[DFT-HSE06] CoCrSbO₆ [No. 102]: calculated minimum direct band gap = 2.29 eV, calculated E_gap with SO coupling = 2.21 eV
[r2SCAN+rVV10] In₆I₅Cl [No. 12]: calculated minimum direct band gap = 0.85 eV, calculated E_gap with SO coupling = 0.80 eV
[DFT-HSE06] Cu2Ga2TeS3 [C2]: calculated minimum direct band gap = 1.81 eV, calculated E_gap with SO coupling = 1.77 eV
[DFT-HSE06] NaGeVS₃ [No. 11]: calculated minimum direct band gap = 1.18 eV